EuZnGeS4 (Fddd) by PBE+D3 -> spin moment of Eu 6.70 μB